Within HSE06 with spin–orbit coupling, positive charge carriers (holes) in ordered Cd0.2Zn0.8Se (R3m, #160) is found to have a maximum S²σ/τ at 300 K of 2.6 ×10¹⁰ W/(m K² s) and a maximum S²σ/τ at 600 K of 7.5 ×10¹⁰ W/(m K² s).

Within r²SCAN, a neutral O vacancy in SnGe3O8 (Immm) (site 8n at 0.27 0.2 0, O-rich) is found to have a defect formation energy without geometry optimisation of 4.88 eV and a change in total magnetization of 0.0 μ_B.

LiScMo2O8 (P-3m1) was studied in HSE, where its computed bandgap energy equals 5.21 eV.

Within r²SCAN, the lanthanum tin silicide La5Sn2Si2 (Cmce, #64) is found to have a shortest Si–Si bond length of 2.54 Å, a minimum La–Si interatomic distance of 3.24 Å and a minimum La–Sn interatomic distance of 3.29 Å.

Within MGGAC, a (11-20) slab of C4 Si1 Ta1 Ti2 (P3m1, #156) (film thickness 8.2 Å) is found to have a vacuum work function of 3.56 eV.

Within r²SCAN, Sc4RhIr3 (I4/mmm) (remark: metallic, and in good metals electrons carry most of the heat) is found to have a B/G of 2.40, a longitudinal sound velocity of 5.00 km s⁻¹, a transverse acoustic velocity of 2.59 km s⁻¹, an average speed of sound of 2.90 km s⁻¹, a Debye temperature θD of 338 K and a theoretical minimum κL of 0.87 W m-1 K-1.

Within Boltzmann equation in r²SCAN, with Hg's mass set to 69.7, Cu2 Hg1 S3 Sn1 Te1 (Cm, #8) (temperature: 300, mass of: Hg, mass: 69.7) (remark: without scattering by electrons) is found to have a r2SCAN lattice thermal conductivity κ_lat in the b direction at 300 K from the Boltzmann transport equation with one element's mass altered of 2.81 W m-1 K-1 and a c-axis lattice thermal conductivity at 300 K from the Boltzmann transport equation in r2SCAN with the atomic mass of one element altered of 2.21 W m-1 K-1.

the lead tin telluride PbSn4Te5 (I4/mmm, #139) was studied in r²SCAN+rVV10, where its total magnetic moment per atom equals 0.00 Bohr magnetons per atom.

Within r²SCAN+rVV10, Mn1 S2 Se4 V2 (R3m, #160) is found to have a Mn 3d contribution to N(EF) in states per eV per Mn atom of 0.35, a V 3d contribution to N(EF) in states per eV per V atom of 0.30, a Se 4p contribution to N(EF) in states per eV per Se atom of 0.028 and a S 3p contribution to N(EF) in states per eV per S atom of 0.37.

A (001) slab of Ba2 O7 Sb2 (Imma, #74) (top layer O, then 2 O and, on the other side, top layer 4 O, then Ba2Sb2) was studied in r²SCAN, where its averaged surface energy E_surf equals 1.30 J m⁻² and its average of the principal surface stresses (mean of both faces, tension positive) equals -1.3 N/m.

Within r²SCAN, Bi1 O6 Pd1 Sb1 (P312, #149) is found to have a strongest IR peak position of 502 cm^-1, an IR intensity of the most intense mode of 4058 km/mol, a total integrated IR intensity of 7874 km/mol and a highest infrared-active longitudinal optical mode frequency of 649 cm^-1.

Within r²SCAN, La3HfPd12 intermetallic (P4/mmm, #123) is found to have an atomic volume of 17.8 Å³/atom.

Within r²SCAN+rVV10, rhombohedral AgScO2(01-12) with a monoclinic HfTe3(10-1) overlayer is found to have a closest atomic contact across the interface of 2.07 Å and an interface dipole (ID) of 0.47 eV.

Ag2TiS2Te (Cmc21) was studied in GGA-PBEsol, where its reciprocal of the direction-averaged inverse hole effective mass equals 0.587 mₑ.

Within r²SCAN+U, Co1 O8 S2 Sr1 (R-3, #148) is found to have a local magnetic moment on Co of 2.66 μ_B.

Within r²SCAN, SrCa4Pd (Immm) is found to have an EFG Vzz (Sr) of 2.26 ×10²¹ V/m², a quadrupole asymmetry parameter for strontium of 0.55, a size of the Sr NMR quadrupolar coupling CQ of 16.7 MHz, a highest-frequency Sr NQR line of 2.71 MHz, an EFG Vzz (Pd) of 8.02 ×10²¹ V/m² and a quadrupole asymmetry parameter for palladium of 0.53.

Within r²SCAN+SOC, BaAlZn2Ga2 intermetallic (P-3m1, #164) (lattice fixed to that of BaMgZn2Ga2) is found to have a computed bandgap energy of 0.00 eV.

A phosphorus vacancy (V(P)) in As1 Be1 P1 Si1 (I2_12_12_1, #24) was studied in r²SCAN with HSE06 band edges, where its charge-state transition level (+1/0) referenced to the VBM equals 0.86 eV, its donor ionization energy (+1/0) equals 0.67 eV, its acceptor ionization energy (0/-1) equals 1.44 eV and its charge-state transition level (0/-1) under the CBM equals 0.09 eV.

Within r²SCAN, ScSnNbO6 (P42nm) (at 600 K) is found to have a median heat-carrier MFP of 16 nm, a median phonon group velocity (heat-carrying modes) of 3.9 km s⁻¹ and a median heat-carrier lifetime of 3.9 ps.

Carbon replacing nitrogen (C(N)) in beta-gallium(III) nitride was studied in r²SCAN with HSE06 band edges (remark: further charges may be stable), where its zero-phonon line for electron capture in charge state 0 equals 1.80 eV, its reorganization energy for electron capture by the q = 0 defect equals 0.34 eV, its average phonon energy for electron capture in charge state 0 equals 62 meV, its lower bound on the electron–phonon coupling strength (Huang–Rhys S) for electron capture at defect charge 0 equals 5.5, its classical nonradiative multiphonon (NMP) barrier for electron capture in charge state 0 equals 1.56 eV and its emission peak energy for radiative electron capture in charge state 0 equals 1.46 eV.

Within r²SCAN+rVV10, the rubidium cerium nickel sulfide RbCeNiS3 (Cmcm, #63) is found to have a G of 22.2 GPa, a modulus of elasticity of 54.9 GPa, a Poisson's ratio of 0.24, a density of 4.27 g/cm^3, a B of 31.5 GPa and an elastic anisotropy index Aᵁ of 2.3.

Ti4Zn intermetallic (I4/mmm, #139) ((100)-plane biaxial strain: +2.4%) was studied in vdW-DF3-opt2, where its DOS within ~0.2 eV of EF equals 1.304 states/eV per atom.

Ca2Mg6Zn3 intermetallic (P-62m, #189) was studied in r²SCAN, where its size of the Zn NMR quadrupolar coupling CQ equals 3.79 MHz and its highest-frequency Zn NQR line equals 1.09 MHz.

Within r²SCAN+rVV10, C21H13ClO (P-1, #2) is found to have an EFG Vzz (O) of -17.2 ×10²¹ V/m², a quadrupole asymmetry parameter for oxygen of 0.14, a size of the O NMR quadrupolar coupling CQ of 10.6 MHz, a highest-frequency O NQR line of 3.18 MHz, an EFG Vzz (Cl) of 34.1 ×10²¹ V/m² and a quadrupole asymmetry parameter for chlorine of 0.12.

the yttrium nickel niobium oxide YNiNbO5 (Pbam, #55) was studied in r²SCAN+U, where its density equals 5.58 g/cm^3 and its formation energy with respect to competing phases equals 153 meV/atom.

Within r²SCAN, NdAgSn (P63mc) is found to have an ε2^inter(3 eV) of 13 and an ε2^inter(5 eV) of 7.6.

Within r²SCAN+rVV10, the yttrium gold sulfide YAuS2 (P6_3/mmc, #194) is found to have an E_hull of 79 meV/atom, a cohesive energy of 5.04 eV atom⁻¹, a density of 5.53 g/cm^3 and an E_form (SOC) of -1.447 eV atom⁻¹.

Within r²SCAN+U, CaLa3Mn4O10 (Pc) is found to have a minimum Mn–O interatomic distance of 1.94 Å, a minimum Ca–O interatomic distance of 2.32 Å and a minimum La–O interatomic distance of 2.33 Å.

Within r²SCAN, Co1 Cu2 O2 Se2 Sr2 (I4/mmm, #139) is found to have an average Bader volume per Sr atom of 16.6 Å3, an average Bader volume per Cu atom of 13.7 Å3, an average Bader volume per Co atom of 10.6 Å3, an average Bader volume per O atom of 12.9 Å3 and an average Bader volume per Se atom of 26.2 Å3.

Holes in AlTe (P63/mmc) was studied in HSE06 with spin–orbit coupling, where its maximum S²σ/τ at 600 K equals 11 ×10¹⁰ W/(m K² s).

Within r²SCAN+rVV10 with HSE06 band edges, arsenic replacing germanium (As(Ge)) in δ-germanium(IV) sulfide (growth conditions most conducive to defect formation) is found to have a ΔEf(q = +1) with the Fermi energy at the VBM of -0.50 eV, a ΔEf(q = 0) with the Fermi energy at the VBM of 1.21 eV and a ΔEf(q = -1) with the Fermi energy at the VBM of 3.28 eV.

Sr2Cu intermetallic (Pnnm, #58) was studied in vdW-DF-C09 (remark: without LO-TO splitting), where its highest-frequency Γ mode without LO–TO splitting equals 155 cm^-1.